Simulation summary

crystal; space group; method; remark; result
tetragonal Y₂Pd₂Pb intermetallic; P4/mbm, no. 127; PBEsol; -; "unit cell volume 217.7 Å³; number of atoms in the cell 10"
Mo2SbP; Pmn21; r2SCAN; -; "unit cell volume 136.2 Å³; number of formula units Z 2; volume per atom 17.03 Å³"
trigonal strontium mercury copper arsenide (SrHgCu₂As₂); P3̄m1, no. 164; PBEsol; -; "unit cell volume 115.7 Å³; number of atoms in the cell 6"
tetragonal Ir₅Ni intermetallic; P4/mmm, no. 123; TM; -; unit cell volume (6 atoms) 80.97 Å³
tetragonal Nb₂IrPt₅ intermetallic; I4/mmm, no. 139; HSE06; -; "unit cell volume 245.6 Å³; number of atoms in the cell 16"
orthorhombic PuIn₂ intermetallic; Cmmm, no. 65; PET-OMat-S (machine-learned potential); not the ground state; unit cell volume (6 atoms) 153.4 Å³
Pb2SrHfO6; Fm-3m; PBEsol; -; "unit cell volume 646.7 Å³; number of formula units Z 4"
orthorhombic ZnCu₂GeS₂Se₂; Fmm2, no. 42; r²SCAN0; -; "unit cell volume (32 atoms) 642.0 Å³; volume per atom 20.06 Å³"
tetragonal Sr₃Mg₄La intermetallic; P4/mmm, no. 123; r2SCAN; -; "unit cell volume 282.8 Å³; number of formula units Z 1"
NaCl-type beryllium sulphide; -; r2SCAN; -; "unit cell volume 99.53 Å³; number of formula units Z 4"
orthorhombic lithium aluminum boride (LiAlB₁₄); Imma, no. 74; r2SCAN; -; "unit cell volume 489.6 Å³; number of atoms in the cell 64"
monoclinic CuAu₂AgSn₄ intermetallic; P2/m, no. 10; SevenNet-l3i5 (machine-learned potential); -; "unit cell volume 181.5 Å³; number of atoms in the cell 8"